Simulation summary

crystal & method & remark & total thermal conductivity at 600 K [W m⁻¹ K⁻¹] \\
\hline
amorphous Ni54Si27Zr19 & r2SCAN & a learned potential made the glass; this method failed its lab check & 8.10 \\